DFT results

InGaAl2P4 (Amm2) | WC | theoretical band-gap energy: 1.30 eV